First-principles data

tetragonal Fe8Co7Ni (P4/mmm) / MEAM (force field) / unit cell volume: 186.5 Å³ / number of atoms in the cell: 16 / volume per atom: 11.65 Å³
tetragonal Hf3SnO8 (P-4m2) / PET-OMat-S (machine-learned potential) / unit cell volume (Z = 1): 137.5 Å³
Au4HgPbP4 (P21/m) / r2SCAN+rVV10 / unit cell volume (Z = 2): 412.6 Å³
rhombohedral CsNa3Se2 (R-3m) / r²SCAN / unit cell volume (hexagonal axes): 1147 Å³ / number of formula units Z: 6 / volume per atom: 31.87 Å³
orthorhombic MgB2C2 (Pnma) / r²SCAN / unit cell volume: 191.4 Å³ / number of atoms in the cell: 20 / volume per atom: 9.570 Å³
K3Hg3(SO3)2Br5 (Pnma) / r²SCAN / unit cell volume: 1775 Å³ / number of formula units Z: 4
cubic LiPtH3 (Pm-3m) / r²SCAN / unit cell volume (Z = 1): 43.25 Å³
orthorhombic RuCoIrSi6 (Imm2) / SevenNet-l3i5 (machine-learned potential) (remark: doubtful: it relaxed to a cell whose proportions differ from the given one's by over 8%) / unit cell volume (Z = 2): 253.6 Å³ / volume per atom: 14.09 Å³